DFT results

Rh₇Sn₆Zr₄ (Im3̄m, No. 229) | DFT-r2SCAN | cell volume V (Z = 2): 622.5 Å³
BaCl₄Zn (Pbcn, No. 60) | r2SCAN+rVV10 | cell volume V: 669.6 Å³ | number of formula units Z: 4
Hf₂IrZn (Fm3̄m, No. 225) | DFT-r2SCAN | cell volume V (16 atoms): 282.2 Å³ | volume per atom: 17.64 Å³
Si₄Ti₂VZr (Pmmm, No. 47) | DFT-PBEsol | cell volume V: 116.7 Å³ | number of atoms in the cell: 8
Ir₄Ni (R3̄m, No. 166) | HISS | cell volume V (hexagonal axes, 15 atoms): 198.6 Å³
FeRb₂Te₂ (Ibam, No. 72) | r2SCAN+rVV10 | cell volume V: 748.0 Å³ | number of atoms in the cell: 20
Zn3SSe2 (P3m1) | PET-OMat-S (machine-learned potential) | cell volume V: 269.7 Å³ | number of formula units Z: 2
BrIS₂Sb₂ (Pmn2₁, No. 31) | PBE+D3(BJ) | cell volume V (12 atoms): 329.3 Å³
HgSe₃Zn₂ (I2₁2₁2₁, No. 24) | DFT-PBEsol | cell volume V: 523.1 Å³ | number of atoms in the cell: 24
YRu (Pm-3m) | r2SCAN+rVV10 | cell volume V: 38.54 Å³ | number of atoms in the cell: 2
WSiC2 (Pm) | SevenNet-l3i5 (machine-learned potential) | cell volume V (20 atoms): 233.1 Å³
Al3N2P (Imm2) | DFT-r2SCAN | cell volume V: 156.8 Å³ | number of atoms in the cell: 12
BiO₃Sc (Cc, No. 9) | DFT-PBEsol | cell volume V (Z = 8): 539.2 Å³
Au₂Lu (P6/mmm, No. 191) | BEEF-vdW | cell volume V (Z = 1): 65.01 Å³
HfZr2TiAl3 (P-6m2) | DFT-r2SCAN | cell volume V: 131.2 Å³ | number of formula units Z: 1
AlHf₅In₄ (P4/mmm, No. 123) | DFT-r2SCAN | cell volume V: 208.0 Å³ | number of formula units Z: 1